DFT results

According to r2SCAN+rVV10, a-(In2O3)0.65(Ga2O3)0.35 (remark: a learned potential made the glass) has a high-frequency dielectric constant of 4.22 and a static permittivity εs of 16.0.

At the r2SCAN+rVV10 level, a-Si0.62Ca0.26B0.12O0.823N0.572 (remark: a learned potential made the glass) shows a high-frequency dielectric constant of 3.12 and a static permittivity εs of 8.96.

At the r2SCAN+rVV10 level, amorphous Si27As20Te53 (remark: a learned potential made the glass) shows a high-frequency dielectric constant of 10.1 and a static permittivity εs of 13.5.

At the r2SCAN+rVV10 level, amorphous 37In2O3·46.6ZnO·8.2SiO2·8.2SnO2 (remark: a learned potential made the glass) shows a high-frequency dielectric constant of 4.28 and a static permittivity εs of 14.1.

According to r2SCAN+rVV10, amorphous Zn80W20 oxide (remark: a learned potential made the glass) has a high-frequency dielectric constant of 3.90 and a static permittivity εs of 15.8.

At the r2SCAN+rVV10 level, amorphous 35.1Al2O3·64.9HfO2 (remark: a learned potential made the glass) shows a high-frequency dielectric constant of 3.66 and a static permittivity εs of 14.1.

According to r2SCAN+rVV10, amorphous Ge8Se61S31 (remark: a learned potential made the glass) has a high-frequency dielectric constant of 6.23 and a static permittivity εs of 7.49.

According to r2SCAN+rVV10, a-Si0.54Al0.46O0.867N0.602 (remark: a learned potential made the glass) has a high-frequency dielectric constant of 3.21 and a static permittivity εs of 7.67.

At the r2SCAN+rVV10 level, amorphous Hf64Sr22Sc14 oxynitride with 18% N (remark: a learned potential made the glass) shows a high-frequency dielectric constant of 4.34 and a static permittivity εs of 19.4.

According to r2SCAN+rVV10, amorphous Ta60Al24Ge16 oxide (remark: a learned potential made the glass) has a high-frequency dielectric constant of 3.76 and a static permittivity εs of 14.0.

According to r2SCAN+rVV10, amorphous C36Si29H26N9 at 1.934 g/cm³ (remark: a learned potential made the glass) has a high-frequency dielectric constant of 4.70 and a static permittivity εs of 6.78.

At the r2SCAN+rVV10 level, amorphous Si58H42 at 2.048 g/cm³ (remark: a learned potential made the glass) shows a high-frequency dielectric constant of 9.98 and a static permittivity εs of 11.9.